First-principles data

formula & space group & system & functional & remark & result \\
\hline
EuPd3Al2 & P6/mmm & - & DFT-r2SCAN & - & quadrupole coupling size (Pd) 98.1 MHz; highest NQR line (Pd) 29.4 MHz; field gradient Vzz (Al) -2.45 ×10²¹ V/m²; field gradient's asymmetry (Al) 0.00; quadrupole coupling size (Al) 8.70 MHz; highest NQR line (Al) 2.61 MHz \\
alpha-KHF2 & I4/mcm & Pm on K's site & r2SCAN with HSE06 band edges & 4f levels left out & transition level above valence band (+2/0) 7.29 eV; transition level below conduction band (+2/0) 2.11 eV \\
ZrWMo2S8 & P3m1 & - & rVV10 & - & density of states within about 0.4 eV of the Fermi level 0.153 states/eV per atom \\
Cs2CdFe3F12 & C2/m & - & r2SCAN+U & - & net magnetic moment 0.22 μB per atom \\
N2W & Fd-3m, No. 227 & N_i & r2SCAN with HSE06 band edges & further charges may be stable & zero phonon line (hole capture at charge 0) 0.75 eV; relaxation energy (hole capture at charge 0) 0.51 eV; mean phonon energy (hole capture at charge 0) 99 meV; classical barrier to nonradiative capture (hole capture at charge 0) 0.03 eV \\
C18H18Br2N2O2 & P-1, No. 2 & - & r2SCAN+rVV10 & - & electron density of states mass 5.2 m_e; effective density of conduction states at 300 K 3e+20 per cm³; distance to the next conduction band 0.01 eV; hole mass 4.6 m_e; hole density of states mass 4.6 m_e; effective density of valence states at 300 K 2.4e+20 per cm³ \\
HfMoN4Ti2 & Pmm2, No. 25 & - & DFT-HSE06 & - & formation energy -1.37 eV per atom \\
chalcopyrite ZnSnN2 & I-42d & electrons & r2SCAN+SOC & The undoped crystal's own electrons and holes change the coefficient by 10 μV/K or more up to 10¹⁸ per cm³ at 600 K and up to 10¹⁸ at 900 K, and the second set's often at heavier doping and lower temperature too. Those values hang on the gap, and on giving electrons and holes the same relaxation time. r2SCAN usually makes a gap too narrow. HSE06 gives these bands a gap of 1.18 eV & Seebeck coefficient at 300 K (doping 1e+18 per cm³) -149 μV/K; Seebeck coefficient at 300 K (doping 1e+19 per cm³) -51 μV/K \\
BaTiSi3O9 & P-6c2 & - & PBE0 & - & formation energy -3.10 eV per atom \\
monoclinic ScNbO4(110)/cubic TiCoSb(110) stack & - & - & r2SCAN+rVV10 with HSE06 band edges & - & valence offset (film less substrate) -3.45 eV; conduction offset (film less substrate) 0.29 eV \\
GdLaO2Te & I4mm, No. 107 & - & DFT-r2SCAN & - & mean spins with what they induce (Gd) 7 μB \\
AuRbSe & Cmcm, No. 63 & - & r2SCAN+rVV10 & - & shear modulus 7.9 GPa; Young's modulus 20.8 GPa; Poisson ratio 0.31; density 6.40 g/cm³; hydrostatic bulk modulus 18.0 GPa; universal anisotropy index 5.0 \\
Fe3ScSi2 & P6/mmm, No. 191 & - & DFT-r2SCAN & - & reflectance (450 nm) 51 %; reflectance (550 nm) 51 %; reflectance (633 nm) 57 %; reflectance (650 nm) 58 % \\
MoNb6Ru5 & Immm, No. 71 & - & DFT-r2SCAN & - & field gradient Vzz (Mo) 0.68 ×10²¹ V/m²; field gradient's asymmetry (Mo) 0.43; quadrupole coupling size (Mo) 0.364 MHz; highest NQR line (Mo) 0.106 MHz \\
AsBaPd2Sn & P4/nmm, No. 129 & - & DFT-r2SCAN & - & absorption of a small sphere in water (400 to 700 nm) 30 μm²/μm³; absorption of a small sphere in water (700 to 1350 nm) 6.9 μm²/μm³ \\
Cu2F6In & P-1, No. 2 & - & r2SCAN+U & - & volume 12.9 Å³ per atom \\